Computed values

DFT-PBEsol run on Hf3MoN6Ti2 (space group Pm, No. 6) finished: cell volume (Z = 1) = 125.4 Å³, volume per atom = 10.45 Å³
BLYP run on beta-K2O4S finished: unit cell volume = 477.1 Å³, number of atoms in the cell = 28
DFT-PBE run on N2SiTi (space group R-3m, No. 166) finished: conventional cell volume (hexagonal axes, Z = 3) = 104.1 Å³
DFT (LDA) run on half-Heusler LuPtSb finished: unit cell volume (Z = 4) = 261.0 Å³
PET-OMat-S (machine-learned potential) run on Nb3Ru (space group C2/m, No. 12) finished: cell volume (8 atoms) = 136.4 Å³, volume per atom = 17.05 Å³
optB86b-vdW run on Cl8Ga2Ra (space group I-4, No. 82) finished: unit cell volume (Z = 2) = 655.8 Å³
DFT-PBEsol run on Hg2SeTe (space group R-3m, No. 166) finished: cell volume (hexagonal axes, 12 atoms) = 299.9 Å³
MACE-MPA-0 (machine-learned potential) run on C6Mn2P6Ru (space group P-31m, No. 162) finished: volume of the conventional unit cell (15 atoms) = 266.7 Å³
DFT-PBE run on GaGe3Ta12 (space group Fm-3, No. 202) finished: unit cell volume = 1113 Å³, number of atoms in the cell = 64, volume per atom = 17.39 Å³
DFT-PBE run on TaW (space group P4/nmm, No. 129) finished: unit-cell volume = 68.34 Å³, number of atoms in the cell = 4
rVV10 run on CSe2 (space group Pnma, No. 62) finished: conventional cell volume = 338.9 Å³, number of atoms in the cell = 12
DFT-PBEsol run on Ca2CuO3 (space group Immm) finished: unit-cell volume (12 atoms) = 147.3 Å³, volume per atom = 12.27 Å³
DFT-r2SCAN run on Co2CuVZr2 (space group P21/m, No. 11) finished: volume of the unit cell (Z = 2) = 174.3 Å³, volume per atom = 14.53 Å³
DFT-r2SCAN run on AsCuZr3 (space group Cmcm, No. 63) (remark: doubtful: it relaxed to a cell whose proportions differ from the given one's by over 8%) finished: volume of the conventional unit cell = 411.5 Å³, number of formula units Z = 4
PW91 run on CaF4Mg (space group P4/mmm, No. 123) finished: conventional cell volume = 72.21 Å³, number of atoms in the cell = 6, volume per atom = 12.03 Å³
DFT-r2SCAN run on InLiSe3Zr (space group P21/m, No. 11) finished: unit cell volume (12 atoms) = 304.1 Å³
MACE-MPA-0 (machine-learned potential) run on CuMgO2 (space group P4/mmm, No. 123) finished: cell volume V (Z = 1) = 41.82 Å³
DFT-r2SCAN run on O2Zr (space group P42/nmc, No. 137) finished: volume of the unit cell = 67.85 Å³, number of formula units Z = 2, volume per atom = 11.31 Å³
DFT-r2SCAN run on BiSb3V6 (space group R3m, No. 160) finished: unit cell volume (hexagonal axes, Z = 3) = 540.7 Å³
MACE-MPA-0 (machine-learned potential) run on spinel FeS4Sc2 finished: volume of the conventional unit cell (56 atoms) = 1162 Å³
DFT-PBEsol run on AgGa7 (space group Fm-3m) finished: conventional cell volume (Z = 4) = 556.8 Å³, volume per atom = 17.40 Å³
r2SCAN+rVV10 run on HfPaSe4 (space group C2/m, No. 12) finished: volume of the unit cell (12 atoms) = 340.3 Å³
DFT-HSE06 run on TiPt2Al (space group P4/mmm) finished: volume of the conventional unit cell = 58.56 Å³, number of atoms in the cell = 4
PET-MAD-S 1.6 (machine-learned potential) run on IO4Tl (space group I41/a, No. 88) finished: volume of the unit cell = 440.4 Å³, number of formula units Z = 4, volume per atom = 18.35 Å³